First-principles data

YPdAgAu intermetallic [F-43m, no. 216] by r2SCAN => E_hull 84 meV per atom, E_coh 4.25 eV atom⁻¹, DOS at E_F 0.37 per eV per atom, γ_band 3.48 mJ/(mol K²), density 10.73 g cm⁻³, formation energy with SOC -0.619 eV atom⁻¹
yttrium ruthenium zinc carbide Y2Ru2Zn2C [C2/m, no. 12] by r2SCAN => E_hull 0.0 meV per atom, E_coh 4.90 eV atom⁻¹, DOS at E_F 0.51 per eV per atom, γ_band 8.40 mJ/(mol K²), density 7.18 g cm⁻³